Computed values

With DFT-PBE, we obtain for Mn2BiI (P3m1) a cell volume V (4 atoms) of 106.7 Å³.